hexagonal RaRhCuH6 [P6_3/m, no. 176]; PET-MAD, harmonic, on a structure that the potential relaxed and DFT didn't; ratio of the lowest phonon gap's upper edge to its lower (1 if there is no gap) by a learned potential 1.49; zero-point energy by a learned potential 132.3 meV per atom; vibrational entropy at 298 K by a learned potential 175.5 J/(mol K)
rhombohedral TaVW5Re [R3m, no. 160]; a learned potential, harmonic, on a structure that the potential relaxed and DFT didn't; ratio of the lowest phonon gap's upper edge to its lower (1 if there is no gap) by a learned potential 1.21; zero-point energy by a learned potential 32.6 meV per atom; vibrational entropy at 298 K by a learned potential 248.8 J/(mol K)
Cu5GaO3S [P21/c]; PET-MAD, harmonic, on a structure that the potential relaxed and DFT didn't; ratio of the lowest phonon gap's upper edge to its lower (1 if there is no gap) by a learned potential 1; zero-point energy by a learned potential 49.6 meV per atom; vibrational entropy at 298 K by a learned potential 293 J/(mol K)
orthorhombic SrGa2Sn3 [Pmc2_1, no. 26]; PET-MAD, harmonic, on a structure that the potential relaxed and DFT didn't; ratio of the lowest phonon gap's upper edge to its lower (1 if there is no gap) by a learned potential 1; zero-point energy by a learned potential 23.1 meV per atom; vibrational entropy at 298 K by a learned potential 246.0 J/(mol K)